r2SCAN meta-GGA run on Mg5In2 (Ibam) finished: energy above hull = 0.0 meV/atom, cohesive energy = 2.03 eV/atom, states at Fermi level = 0.35 per eV per atom, unenhanced Sommerfeld coefficient = 5.74 mJ/(mol K²), density = 3.64 g/cm³
r²SCAN+rVV10 run on La3HfSe6 (Pnnm) finished: energy above hull = 0.0 meV/atom, cohesive energy = 5.71 eV/atom, states at Fermi level = 0.22 per eV per atom, unenhanced Sommerfeld coefficient = 5.3 mJ/(mol K²), density = 6.79 g/cm³, formation energy with spin-orbit coupling = -2.146 eV/atom
r2SCAN meta-GGA run on V6WRu (Amm2) finished: energy above hull = 16 meV/atom, cohesive energy = 5.48 eV/atom, states at Fermi level = 1.01 per eV per atom, unenhanced Sommerfeld coefficient = 19.12 mJ/(mol K²), density = 9.07 g/cm³, formation energy with spin-orbit coupling = -0.193 eV/atom
r2SCAN meta-GGA run on RhZn5 (P-62m) finished: energy above hull = 60 meV/atom, cohesive energy = 2.36 eV/atom, states at Fermi level = 0.35 per eV per atom, unenhanced Sommerfeld coefficient = 4.92 mJ/(mol K²), density = 8.72 g/cm³
r2SCAN meta-GGA run on GdAuAs2 (Pnma) finished: energy above hull = 68 meV/atom, cohesive energy = 4.12 eV/atom, states at Fermi level = 0.10 per eV per atom, unenhanced Sommerfeld coefficient = 0.96 mJ/(mol K²), density = 9.95 g/cm³, formation energy with spin-orbit coupling = -0.826 eV/atom
r²SCAN+rVV10 run on Hf2AsSe6 (C2/m) finished: energy above hull = 83 meV/atom, cohesive energy = 4.62 eV/atom, states at Fermi level = 0.40 per eV per atom, unenhanced Sommerfeld coefficient = 8.37 mJ/(mol K²), density = 6.63 g/cm³, formation energy with spin-orbit coupling = -0.990 eV/atom
r2SCAN meta-GGA run on Sc6C2Sb3 (I4/mmm) finished: energy above hull = 34 meV/atom, cohesive energy = 5.19 eV/atom, states at Fermi level = 0.36 per eV per atom, unenhanced Sommerfeld coefficient = 9.2 mJ/(mol K²), density = 4.75 g/cm³, formation energy with spin-orbit coupling = -0.918 eV/atom
r²SCAN+rVV10 run on Bi3Se2S2 (C2/m) finished: energy above hull = 134 meV/atom, cohesive energy = 3.03 eV/atom, states at Fermi level = 0.39 per eV per atom, unenhanced Sommerfeld coefficient = 6.37 mJ/(mol K²), density = 6.87 g/cm³, formation energy with spin-orbit coupling = -0.217 eV/atom